CsBeCl3 [P31]
functional: r²SCAN+rVV10
ΔEf: -2.01 eV/atom

rhombohedral K6Ba3P4 [No. 160]
functional: PBEsol, at 300 K with vibrations
V(300 K) from PBEsol including phonons: 32.74 Å3/atom